Simulation summary

- TiMn2Al (space group P4/mmm, no. 123): DFT (PBEsol) unit cell volume 50.89 Å³, number of formula units Z 1
- ordered CuI0.75Cl0.25 (space group P-43m, no. 215): GFN1-xTB (tight binding) unit cell volume 219.0 Å³, number of atoms in the cell 8
- Sc3Pt2Al (space group Immm, no. 71): SOGGA unit cell volume 220.6 Å³, number of atoms in the cell 12
- WIr2Pt (space group Ama2, no. 40): r2SCAN meta-GGA unit cell volume 235.4 Å³, number of atoms in the cell 16
- NaBiZrTiO6 (space group Cm, no. 8): DFT (PBE) unit cell volume 331.8 Å³, number of formula units Z 2, volume per atom 16.59 Å³
- Zr2N (space group P42/mnm): SG4 unit cell volume (Z = 2) 94.38 Å³
- WRu3 (space group P63/mmc, no. 194): r2SCAN meta-GGA unit cell volume 112.3 Å³, number of formula units Z 2
- NaAgTiF6 (space group P312): DFT-LDA unit cell volume 121.6 Å³, number of formula units Z 1
- Zr12As13 (space group P2/m, no. 10): r2SCAN meta-GGA unit cell volume 1062 Å³, number of atoms in the cell 50, volume per atom 21.23 Å³
- Hf2Ru6B (space group Fm-3m): DFT (PBEsol) unit cell volume 504.3 Å³, number of formula units Z 4
- SrYIr4 (space group F-43m, no. 216): PET-OMat-S (machine-learned potential) unit cell volume 449.5 Å³, number of formula units Z 4
- BiGeTe3 (space group P-31m, no. 162): r2SCAN+rVV10 unit cell volume (Z = 2) 340.4 Å³, volume per atom 34.04 Å³